Simulation summary

crystal  symmetry  theory  result
cubic zinc selenide  -  HSE06  unit cell volume (Z = 4) 185.0 Å³
Ti₄MnTe₄  I4/m  MACE-MPA-0 (machine-learned potential)  volume of the unit cell (18 atoms) 387.7 Å³; volume per atom 21.54 Å³